Crystal & Space group & Case & Functional & Remark & Result \\
\hline
Sc2IrGa & P4/mmm & - & r²SCAN & - & V/N 18 Å^3/atom \\
YPt4Zn2Al & R-3m & - & r²SCAN & - & imaginary part of the dielectric constant due to interband transitions at 0.5 eV 83; imaginary part of the dielectric constant due to interband transitions at 0.75 eV 50; imaginary part of the dielectric constant due to interband transitions at 1 eV 39; imaginary part of the dielectric constant due to interband transitions at 1.25 eV 26; imaginary part of the dielectric constant due to interband transitions at 1.5 eV 25; imaginary part of the dielectric constant due to interband transitions at 2 eV 16 \\
rhombohedral tricalcium tungstate (Ca3WO6) & R-3, No. 148 & mobile electrons & HSE06 + spin-orbit coupling & - & peak τ-scaled power factor σS²/τ at room temperature 11 ×10¹⁰ W/(m K² s); peak τ-scaled power factor σS²/τ at 600 K 11 ×10¹⁰ W/(m K² s); peak τ-scaled power factor σS²/τ at 900 K 10 ×10¹⁰ W/(m K² s) \\
YVSbO6 & Cc & - & r2SCAN+U & - & depth of the other spin channel's band edge below the valence band maximum 1.41 eV; absolute difference between majority- and minority-spin CBM energies 0.66 eV \\
Nb(HPO3)2 & P-1 & - & r2SCAN+rVV10 & - & formation energy -2.0 eV atom⁻¹ \\
orthorhombic PdCaP2O7 & Imma, No. 74 & point defect Ho_Ca, at the allowed chemical potentials that minimize its formation energy & r2SCAN with HSE06 band edges & - & energy of defect formation with the Fermi level at the gap centre 1.36 eV \\
wurtzite AlN & P63mc & O on N's site next to interstitial N & PBE0 & O_N–N_i(+3) is lower with its parts further apart; the host may rearrange around O_N–N_i(+3); O_N–N_i(+2) is lower with its parts further apart; the host may rearrange around O_N–N_i(+2) & (2+/3+) defect level above the top of the valence band 0.50 eV \\
tetragonal MgBa2 & P4/mmm, No. 123 & - & r²SCAN & - & elastic modulus c11 22.3 GPa; elastic modulus c12 4.9 GPa; elastic modulus c13 8.9 GPa; elastic modulus c33 15.5 GPa; elastic modulus c44 10.4 GPa; elastic modulus c66 8.5 GPa \\
monoclinic SnPbSSe(010) slab & P2_1/m, No. 11 & thickness t = 4.2 Å & TPSS & - & valence band maximum below the vacuum level 4.8 eV \\
stannite Cu2CdSnSe4 & I-42m & Cu on Cd's site & r2SCAN with HSE06 band edges & - & (-/0) defect level above the top of the valence band 0.04 eV; (-/0) defect level below the bottom of the conduction band 0.57 eV \\
tetragonal Cu3Ni(110) slab & P4/mmm, No. 123 & thickness t = 3.5 Å & HSE & doubtful & work function Φ 4.6 eV \\
tetragonal TaTiRuO6 & P4_2nm, No. 102 & (001) in-plane biaxial strain of -1% & GGA-PBEsol & - & net magnetization 0.1 Bohr magnetons per atom \\
KHfPS5 & C2/m & - & r2SCAN+rVV10 & - & splitting of the top two valence bands 0.02 eV \\
Y2MgRu3 & P63/mmc & - & r²SCAN & - & Bader partial charge averaged over Y sites 1.50 e; Bader partial charge averaged over Mg sites 1.47 e; Bader partial charge averaged over Ru sites -1.49 e \\
monoclinic Pb4SO3 & Pm, No. 6 & - & HSE & - & calculated band gap 2.1 eV \\
cubic Mn12Ti12N5(111) slab & F-43m, No. 216 & - & GGA-PBEsol & - & surface energy σ 2.5 J/m^2 \\